Calculated properties

* Fm-3m Ag(100) on P4/nmm NdOBr(001): r²SCAN+rVV10 minimum distance across the interface d$_{min}$ 3.06 angstrom, dipole potential step across the interface 0.640 eV
* SiO$_2$(100) [I-42d]/Ba$_4$As$_2$O(001) stack: r²SCAN+rVV10 minimum distance across the interface d$_{min}$ 2.32 angstrom
* Cr(110)/B$_2$O$_3$(01-11) stack: r²SCAN+rVV10 minimum distance across the interface d$_{min}$ 1.99 angstrom, dipole potential step across the interface 0.38 eV
* PdCu$_3$(100)/BaHfN$_2$(001) stack: r²SCAN+rVV10 minimum distance across the interface d$_{min}$ 1.94 angstrom, dipole potential step across the interface 3.38 eV
* Zr$_3$O(0001)/Ba$_3$V$_2$O$_8$(0001) stack: r²SCAN+rVV10 minimum distance across the interface d$_{min}$ 2.28 angstrom, dipole potential step across the interface 3.82 eV
* P42/mnm TaO2(101) on Cmc21 BaZnF4(110): r²SCAN+rVV10 minimum distance across the interface d$_{min}$ 1.84 angstrom, dipole potential step across the interface 0.79 eV
* Ta(110)/tetragonal HfO$_2$(101) stack, lattice match 2: r²SCAN+rVV10 minimum distance across the interface d$_{min}$ 2.10 angstrom, dipole potential step across the interface 1.04 eV
* TiN(100)/SiS$_2$(110) stack: r²SCAN+rVV10 minimum distance across the interface d$_{min}$ 2.69 angstrom, dipole potential step across the interface -0.451 eV
* Cu(111)/SnSb$_2$Te$_4$(0001) stack: r²SCAN+rVV10 minimum distance across the interface d$_{min}$ 2.68 angstrom, dipole potential step across the interface 0.653 eV
* P-6m2 NbN(10-10) on P21/m HfSe3(001): r²SCAN+rVV10 minimum distance across the interface d$_{min}$ 3.25 angstrom, dipole potential step across the interface 0.21 eV
* Nb$_3$Pt(110)/LiTa$_3$O$_8$(110) stack: r²SCAN+rVV10 minimum distance across the interface d$_{min}$ 2.08 angstrom, dipole potential step across the interface -1.15 eV
* Ni$_2$Si(100)/hexagonal CdS(11-20) stack: r²SCAN+rVV10 minimum distance across the interface d$_{min}$ 2.20 angstrom, dipole potential step across the interface 0.01 eV
* P4/mbm Nb3B2(100) on F-43m AlSb(110): r²SCAN+rVV10 minimum distance across the interface d$_{min}$ 2.10 angstrom, dipole potential step across the interface -0.38 eV
* hexagonal C(0001)/AlInAs$_2$(100) [zincblende (110)] stack: r²SCAN+rVV10 minimum distance across the interface d$_{min}$ 3.56 angstrom, dipole potential step across the interface -0.286 eV
* Ra(111)/Cu$_2$HgSiS$_4$(010) stack: r²SCAN+rVV10 minimum distance across the interface d$_{min}$ 2.97 angstrom, dipole potential step across the interface -2.98 eV
* Cu(110)/La$_2$Zr$_2$O$_7$(110) stack: r²SCAN+rVV10 minimum distance across the interface d$_{min}$ 1.91 angstrom, dipole potential step across the interface 1.59 eV